DFT (r2SCAN) run on zinc aluminum selenide (I-42m) finished: E − E(P-42m) = -0.81 meV/atom